{"formula": "amorphous Hf0.57Zr0.43O2", "xc": "r2SCAN with HSE06's shift", "remark": "a learned potential made the glass", "theoretical Tauc bandgap Eg [eV]": 5.177, "optical constant n at 633 nm": 2.161}